First-principles data

[r2SCAN] Ba₂ZnO₃ in C2/c: large-polaron binding energy for holes = 333 meV, electron Fröhlich polaron binding energy = 101 meV